Calculations on CdCl2-type CdBr2 (R-3m) with r2SCAN+rVV10 yield a vibrational free energy (50 K) of 18 meV/atom, a vibrational free energy (100 K) of 10 meV/atom, a vibrational free energy (200 K) of -20 meV/atom, a vibrational free energy (298 K) of -61 meV/atom, a vibrational free energy (600 K) of -233 meV/atom and a vibrational free energy (1000 K) of -521 meV/atom.

With PBE+U, we obtain for EuCu4Al8 (I4/mmm) a formation energy of -0.3 eV per atom.